formula  space group  system  theory  remark  result  experimental value
Fe3Mn  #139  -  r²SCAN  -  field gradient Vzz (Mn) 0.34 ×10²¹ V/m²; field gradient's asymmetry (Mn) 0.00; quadrupole coupling size (Mn) 2.69 MHz; highest NQR line (Mn) 0.806 MHz  -
ordered Hf0.75Zr0.25O2  #2  point defect Al_{Zr}  DD-RSH-CAM  -  transition level above valence band (+1/0) 1.64 eV; transition level below conduction band (+1/0) 4.94 eV; transition level above valence band (0/-1) 1.88 eV; transition level below conduction band (0/-1) 4.70 eV  -
PbAgK2F6  #14  -  HSE  -  computed band gap with spin-orbit coupling 0.00 eV  -
SnSr3Li4GeN6  #8  -  BEEF-vdW  -  formation energy -0.53 eV per atom  -
Al8Ga2Cr  #12  -  r²SCAN  -  formation energy -0.01 eV per atom  -
Ga4AlMn3Co8  #221  -  SevenNet-0 (machine-learned potential)  -  formation energy -0.29 eV per atom  -
AuCu3-type UGe3  Pm-3m  -  r²SCAN  -  states at the Fermi level 0.76 per eV per atom  -
MnMgRb2H6  #164  -  r²SCAN  -  electron mass (in the ab plane) 3.8 m_e; electron mass (along c) 2.0 m_e  -
B-Ta2O5  C2/c  -  GGA-PBEsol  -  lowest optical phonon at the zone centre (negative if imaginary) 82.27 cm⁻¹; mean electronic relative permittivity 5.664; long-wavelength refractive index (mean over directions) 2.380  Ta2O5 (phase not stated): electronic permittivity = 4.84 (from refractive index squared), refractive index = 2.24 (single crystal, at 514.5 nm)
Co0.74Fe0.11Y0.1B0.05 metallic glass  -  -  r²SCAN  a learned potential made the glass  density 7.81 g/cm³  -
zinc thioaluminate (ZnAl2S4)  #121  -  HSE  -  computed least direct gap 4.06 eV; computed band gap with spin-orbit coupling 4.04 eV  ZnAl2S4 (spinel, Fd-3m): band gap = 3.42 eV
C16H11NOS2  P-1  -  r2SCAN+rVV10 shifted to the HSE06 gap  -  onset of direct absorption at 1 per μm 3.37 eV; computed onset above band gap 0.03 eV; onset of direct absorption at 10 per μm 3.51 eV; direct absorption at 589 nm 0.00 per μm; efficiency of an ideal solar cell 0.5 μm thick by direct absorption 1.9 %  -